Calculated properties

At the HISS level, Hf₂SnN (hafnium tin nitride) (space group R3̄m) shows a softest optical mode frequency at q = 0 (negative if unstable) of 80.43 1/cm. According to r2SCAN+D3(BJ), BiSbTe₂Cl₂ (space group Pm) has a softest optical mode frequency at q = 0 (negative if unstable) of 48.29 1/cm. According to PET-OMat-S+D3(BJ) (machine-learned potential), C₁₀H₁₂O₈ (space group P1̄) has a softest optical mode frequency at q = 0 (negative if unstable) of 53.99 1/cm. According to PET-OMat-S (machine-learned potential), the Ca-Al-Nb-Ir compound CaAlNbIr₂ (space group I4̄m2) has a softest optical mode frequency at q = 0 (negative if unstable) of 114.6 1/cm. At the r2SCAN level, Rb2ZnGeTe4 (space group I-42m) shows a softest optical mode frequency at q = 0 (negative if unstable) of 45.91 1/cm. According to PET-MAD-S 1.6 (machine-learned potential), AgCuAl2 (space group Cmme) has a softest optical mode frequency at q = 0 (negative if unstable) of 74.25 1/cm. According to r2SCAN, K2RbLaI6 (space group R3) has a softest optical mode frequency at q = 0 (negative if unstable) of 24.57 1/cm. According to PBEsol, Al₇N₂P₄As (space group R3m) has a softest optical mode frequency at q = 0 (negative if unstable) of 48.30 1/cm. At the PBEsol level, Sr₄GeTeI₂ (space group P2/m) (+3% uniaxial deformation along [100]) shows a softest optical mode frequency at q = 0 (negative if unstable) of 26.26 1/cm. At the PET-OMat-S (machine-learned potential) level, the Ru-Ni-Cu compound RuNi₂Cu (space group P6̄m2) ((112̄0) biaxial strain, ε = +1%) shows a softest optical mode frequency at q = 0 (negative if unstable) of 85.71 1/cm. According to r2SCAN, HfSi₃C₄ (space group Amm2) has a softest optical mode frequency at q = 0 (negative if unstable) of 140.7 1/cm. At the PBEsol level, Ti₄CO (space group P2/m) (lattice fixed to that of Zr₄CO) shows a softest optical mode frequency at q = 0 (negative if unstable) of 107.1 1/cm.